Computed values

DFT (r2SCAN) gives Co2NiSi [Fm-3m] a d ln M/d ln V of 1.27 and an inverse volume compressibility of 219 GPa.
DFT (r2SCAN) gives V3Ru2Ga2 [R-3m] a d ln M/d ln V of 8.16 and an inverse volume compressibility of 194 GPa.
DFT (r2SCAN) gives FeRh2S4 [Fd-3m] a d ln M/d ln V of 0.51 and an inverse volume compressibility of 105 GPa.
DFT (r2SCAN) gives V2Ni9Pd [P4/mmm] a d ln M/d ln V of 8.17 and an inverse volume compressibility of 224 GPa.
DFT (r2SCAN) predicts that Y2CoIr3 [R-3m] has a d ln M/d ln V of 1.18 and an inverse volume compressibility of 182 GPa.
r2SCAN+rVV10 gives BiMnIn2Se6 [C2/c] a d ln M/d ln V of 0.50 and an inverse volume compressibility of 48.5 GPa.
DFT (r2SCAN) gives MnCo4Ge6 [I-42m] a d ln M/d ln V of 0.28 and an inverse volume compressibility of 145 GPa.
DFT (r2SCAN) predicts that La2Co3IrP4 [P-4m2] has a d ln M/d ln V of 2.75 and an inverse volume compressibility of 150 GPa.
DFT (r2SCAN) gives Ti4MoCo3 [P4/mmm] a d ln M/d ln V of 2.20.
DFT (r2SCAN) gives ThCr2Si2-type BaCo2As2 a d ln M/d ln V of 2.56 and an inverse volume compressibility of 70.4 GPa.
DFT (r2SCAN) predicts that V6AlSb [Pm-3] has a d ln M/d ln V of 0.19 and an inverse volume compressibility of 175 GPa.
DFT (r2SCAN) predicts that Hf2AgAu3 [P4mm] has a d ln M/d ln V of 0.31 and an inverse volume compressibility of 157 GPa.
DFT (r2SCAN) gives Ca2GaRhO6 [P21/c] a d ln M/d ln V of 0.06 and an inverse volume compressibility of 177 GPa.
DFT (r2SCAN) predicts that Ti2NiPd [Pm] has a d ln M/d ln V of 0.26 and an inverse volume compressibility of 161 GPa.
DFT (r2SCAN) predicts that CaScRuO6 [P-31c] has a d ln M/d ln V of 0.27 and an inverse volume compressibility of 90.3 GPa.
DFT (r2SCAN) predicts that Zr3Co2RhGa3 [P-62m] has a d ln M/d ln V of 2.95 and an inverse volume compressibility of 147 GPa.
DFT (r2SCAN) gives ZrTiCo2 [Fm-3m] a d ln M/d ln V of 1.92 and an inverse volume compressibility of 142 GPa.
DFT (r2SCAN) predicts that Co3Ir [Pmmn] has a d ln M/d ln V of 0.68 and an inverse volume compressibility of 246 GPa.
DFT (r2SCAN) gives ScRh3B2 [P6/mmm] a d ln M/d ln V of 1.70 and an inverse volume compressibility of 231 GPa.
DFT (r2SCAN) gives YNi4Cu [Cmmm] a d ln M/d ln V of 3.32 and an inverse volume compressibility of 155 GPa.
DFT (r2SCAN) gives GaTi2V2S8 [Imm2] a d ln M/d ln V of 0.24 and an inverse volume compressibility of 70.2 GPa.
DFT (r2SCAN) predicts that La4MgGa [Pm] has a d ln M/d ln V of 4.00 and an inverse volume compressibility of 34.5 GPa.
DFT (r2SCAN) predicts that Zr5PdZn4 [P4/mmm] has a d ln M/d ln V of 3.62 and an inverse volume compressibility of 118 GPa.
DFT (r2SCAN) gives Ti2NiPt2CuAl2 [P-4m2] a d ln M/d ln V of 6.71 and an inverse volume compressibility of 185 GPa.